formula	space group	system	method	remark	result
SiO$_{2}$ glass	-	substitutional arsenic impurity at the silicon site, site average	HSE06	this method failed its lab check; a learned potential made the glass; HSE06 spreads holes too much in silica	effective correlation energy U (charge 0) 0.04 eV
La$_{3}$Mg$_{3}$Ir$_{2}$Au	P$\bar{6}$2m	-	r2SCAN	-	unscreened plasma energy of free electrons 3.10 eV; least unscreened plasma energy over polarisations 2.56 eV; lowest plasmon 12.35 eV; plasmonic quality −ε1/ε2 at 633 nm 0.20; sunlight absorbed by an opaque piece 40 %; daylight through a 10 nm film 24 %
MgZn3STe3	R3m	-	r2SCAN+D3(BJ)-ATM	-	electron effective mass 0.16 m_e
RbUI$_{2}$Br$_{8}$	P$\bar{1}$	-	HSE06	-	calculated least direct gap 2.18 eV
BaW$_{2}$O$_{6}$	Cmcm	-	HSE06	-	largest atomic moment 0.22 μB; magnetisation 0.09 T
Mg$_{5}$HgS$_{2}$Te$_{4}$	P3m1	-	HISS	-	calculated band gap 1.84 eV
cobalt monoboride	Pnma	temperature: 300 K	r2SCAN	-	median speed (heat carriers along the worst direction) 2.5 km/s; median lifetime (heat carriers along the worst direction) 10 ps
Cs$_{2}$KIn$_{3}$F$_{12}$	R$\bar{3}$m	-	HSE06	-	calculated band gap 6.76 eV
chalconatronite (Na$_{2}$Cu(CO$_{3}$)$_{2}$·3H$_{2}$O)	-	-	r2SCAN + SOC	-	spin magnetisation 0.06 T
ZrSnO$_{4}$	Cmmm	-	DD-RSH-CAM with spin-orbit coupling	-	calculated band gap 5.15 eV
La$_{2}$TaVN$_{5}$	P2$_{1}$	-	r2SCAN	-	mean Bader basin volume (La) 18.1 Å³; mean Bader basin volume (Ta) 10.8 Å³; mean Bader basin volume (V) 8.0 Å³; mean Bader basin volume (N) 13.9 Å³
PbTe2	Pa-3	-	r2SCAN+rVV10	-	nearest neighbours (Te–Te) 2.76 Å; nearest neighbours (Pb–Te) 3.25 Å
Ga$_{4}$NP$_{2}$As	P3m1	P3m1 atomic arrangement with 20% mixed pairs	GFN1-xTB (tight binding)	-	volume 20.6 Å³/atom
CaV$_{3}$O$_{8}$	C2/m	-	r2SCAN+U	-	bulk over shear modulus 1.71; longitudinal sound speed 6.09 km/s; transverse sound speed 3.49 km/s; mean sound speed 3.88 km/s; Debye temperature 488 K; minimum lattice thermal conductivity 1.3 W/(m K)
Rb$_{2}$SnH$_{5}$F	I4mm	[100] axis strained by +2.25%, remaining dimensions unchanged	DD-r2SCANH	-	calculated smallest direct gap 4.766 eV; median energy of the optical transitions 10.40 eV
CuScO$_{2}$(11$\bar{2}$0) [P6$_{3}$/mmc]/MgAl$_{2}$O$_{4}$(100) [Fd$\bar{3}$m]	-	-	r2SCAN+rVV10 with HSE06 band edges	-	valence offset (film less substrate) 1.90 eV; conduction offset (film less substrate) -1.72 eV